Formula  Space group  Theory  Remark  Result
SrIr2Ga2B  P4/mmm  r²SCAN  -  Ga NQCC (absolute value) 9.62 MHz; frequency of the uppermost Ga NQR line 4.81 MHz; EFG V_zz (B) 2.25 ×10²¹ V/m²; EFG asymmetry (B) 0.00; B NQCC (absolute value) 2.21 MHz; frequency of the uppermost B NQR line 1.11 MHz
LuAlCO  P63mc  HSE12s  -  computed band gap E_g 2.33 eV
La2FeGa6  Fm-3m  r²SCAN  -  B_0 76 GPa
FeRhI6  P-31m  r2SCAN+U+rVV10  -  magnetization M 0.00 Bohr magnetons per atom
CdGa4P4S  R3m  r²SCAN  -  vibrational free energy at 50 K 43 meV/atom; vibrational free energy at 100 K 40 meV/atom; vibrational free energy at 200 K 26 meV/atom; vibrational free energy at 298 K 1 meV/atom; vibrational free energy at 600 K -113 meV/atom; vibrational free energy at 1000 K -323 meV/atom
Sb2Te2Se  R-3m  r2SCAN+rVV10  -  energy cost of exfoliation per unit area (ΔE_exf) 19.6 meV Å⁻²; exfoliation energy E_exf 60 meV/atom; monolayer ionization energy 5.08 eV
TaTe2  C2/m  HSE  -  computed band gap E_g 0.22 eV
BaCr(BO3)2  P-1  r2SCAN+U  -  elastic stiffness constant C44 22.8 GPa; elastic stiffness constant C55 29.5 GPa; elastic stiffness constant C66 101 GPa; elastic stiffness constant C14 -16.3 GPa; elastic stiffness constant C15 15.3 GPa; elastic stiffness constant C16 6.9 GPa
CaSc2TiO6  R3  r²SCAN  -  root-mean-square displacement of Ca along one axis at 298 K 0.082 Å; root-mean-square displacement of Sc along one axis at 298 K 0.068 Å; root-mean-square displacement of Ti along one axis at 298 K 0.065 Å; root-mean-square displacement of O along one axis at 298 K 0.077 Å
Ca2CdP2  Cmc21  ensemble Monte Carlo (on r2SCAN's valleys corrected by HSE06)  -  relative decrease in electron velocity between the peak-velocity field and twice that field 12 %; maximum of the electron velocity–field curve 1.11 10⁷ cm/s; field required for 90% of maximum electron velocity 64 kV/cm; electron mobility parallel to the electric field (Monte Carlo) 270 cm²/(V s); electron ⟨E⟩ at 100 kV/cm 0.111 eV; average electron transit velocity for the first 50 nm traveled in a 100 kV/cm field 1.10 10⁷ cm/s
ErPt2/Si (110)  -  r2SCAN with HSE06 band edges  this method failed its lab check; 4f levels left out  n-type barrier height 0.59 eV; p-type barrier height 0.53 eV
I-42d SiO2 (001) covered by Pnma Ca2Sn (100)  -  r2SCAN+rVV10  -  closest atomic contact across the interface 2.23 Å